Calculations on InFe₂La (#51) with r2SCAN meta-GGA yield a site moments (La) of -0.20 μB and a site moments (In) of -0.07 μB.

With r2SCAN+rVV10, we obtain for Pt₂Mn (#71) (remark: not the ground state) a calculated band gap of 0.00 eV.